DFT results

According to r2SCAN+rVV10, Zr(0001) (P63/mmc) grown on TaIr3(111) (Pm-3m) has a separation work of 5.20 J/m2, a smallest cross-interface atomic separation of 2.60 Å and a Φ(Zr) − Φ(TaIr3) of -1.02 eV.

At the r2SCAN+rVV10 level, TaO2(110) (P42/mnm) grown on Sr3Ti2O7(001) (I4/mmm) (remark: this method failed a lab check: work of separation) shows a separation work of 1.24 J/m2.

According to r2SCAN+rVV10, I4/mmm Ba2ZrO4(001) on Fm-3m PbS(100) has a separation work of 0.947 J/m2, a smallest cross-interface atomic separation of 2.69 Å and an interface dipole potential of -2.26 eV.

According to r2SCAN+rVV10, Hf(10-11) (P63/mmc) grown on SiC(110) (F-43m) (remark: this method failed a lab check: work of separation) has a separation work of 4.37 J/m2.

At the r2SCAN+rVV10 level, Sc5Si3(10-11) (P63/mcm) grown on TaAs(101) (I41md), coincidence cell 2 shows a separation work of 2.70 J/m2, a smallest cross-interface atomic separation of 2.38 Å and a Φ(Sc5Si3) − Φ(TaAs) of -0.965 eV.

According to r2SCAN+rVV10, ScGe2(010) (Cmcm) grown on MgGeN2(010) (Pna21) (remark: this method failed a lab check: work of separation) has a separation work of 2.74 J/m2.

At the r2SCAN+rVV10 level, Pm-3m LaPb3(100) on Pm-3m YZn(100) shows a separation work of 2.46 J/m2, a smallest cross-interface atomic separation of 3.25 Å and a Φ(LaPb3) − Φ(YZn) of 0.96 eV.

At the r2SCAN+rVV10 level, BeTe(110) (F-43m) grown on AlInP2(100) (P-4m2) [zincblende (110)], coincidence cell 3 shows a separation work of 0.65 J/m2, a min. cross-interface atomic distance of 2.14 Å and an interface dipole energy of -0.28 eV.